{"compound": "rhombohedral GeSi8C", "space_group": "R3m", "system": "(10-10) plane strained biaxially by +1%", "method": "GFN1-xTB (tight binding)", "E_strain [meV/atom]": 1.586, "average in-plane normal stress (+ tensile, − compressive) [GPa]": 1.579}
{"compound": "orthorhombic Ca2SnSe2S", "space_group": "Imm2", "system": "(001) plane strained biaxially by +0.75%", "method": "DFT-r2SCAN", "E_strain [meV/atom]": 0.951, "average in-plane normal stress (+ tensile, − compressive) [GPa]": 0.784}